Calculated properties

SrCeS3 (Pnma) by r2SCAN meta-GGA => mean atomic volume 24.7 Å³ per atom
AuSbTe (C2/c, no. 15) by r2SCAN and r2SCAN+rVV10 => high-frequency dielectric constant 36.9, phonon contribution to the static permittivity 4.44, refractive index (RI) 6.08, birefringence 0.987, normal-incidence reflectance below the band gap 0.515, electronic polarizability 18.0 Å³ per formula unit
ZnNiPtHf (F-43m, no. 216), biaxially strained by -1% in the (111) plane by DFT-LDA => density of states within about 0.2 eV of the Fermi energy 0.556 states/eV per atom, Fermi-surface average of v_F 5.010 10⁵ m/s, energy relative to the unstrained structure 2.270 meV/atom, average in-plane normal stress (+ tensile, − compressive) -2.280 GPa
BiCuMg30O32 (P4/mmm) by r2SCAN meta-GGA => magnitude of the Cu quadrupole coupling constant 1.30 MHz, max. NQR freq. (Cu) 0.648 MHz